Formula  Space group  Method  Result
MnCr2O4  Fd-3m  PBEsol  unit-cell volume 581.5 Å³; number of formula units Z 8
Mo₉Se₁₁  P6₃/m, hexagonal  r2SCAN  unit cell volume 964.8 Å³; number of formula units Z 2; volume per atom 24.12 Å³
Zn₃Al₄Cr₂O₁₂  C2/m, monoclinic  r2SCAN+U  cell volume 816.5 Å³; number of atoms in the cell 84
Rh2Si3Bi  P21/m  r2SCAN  unit cell volume 216.6 Å³; number of atoms in the cell 12